First-principles data

We ran TM on FeCo4Sn (C2/m) (remark: another spin order may be lower) and found that its net moment per formula unit is 7.93 μB.